Simulation summary

Compound, Symmetry, Functional, Result
MnFe5 intermetallic, P4/mmm, r2SCAN, volume of the conventional unit cell (6 atoms) 71.88 Å³; volume per atom 11.98 Å³
MgAl2P2 (magnesium aluminum phosphide), P6_3/mmc, r2SCAN, volume of the conventional unit cell (10 atoms) 194.1 Å³; volume per atom 19.41 Å³
Al2SnN (aluminum tin nitride), P6_3/mmc, r2SCAN, volume of the conventional unit cell 121.2 Å³; number of atoms in the cell 8; volume per atom 15.15 Å³
MgPb3S4 (magnesium lead sulfide), R-3m, PET-OMAD-S (machine-learned potential), volume of the conventional unit cell (hexagonal axes) 565.3 Å³; number of formula units Z 3
SrHfIr2Al intermetallic, I-4m2, LAK, volume of the conventional unit cell 212.7 Å³; number of atoms in the cell 10; volume per atom 21.27 Å³
Ta2VSi2 (tantalum vanadium silicide), P4/mbm, r2SCAN, volume of the conventional unit cell (Z = 2) 148.3 Å³
SrCaHgGe, P4/nmm, r2SCANh, volume of the conventional unit cell (8 atoms) 218.9 Å³
Zn2Hg2S3Te, P3m1, PBEsol+U, volume of the conventional unit cell 190.2 Å³; number of atoms in the cell 8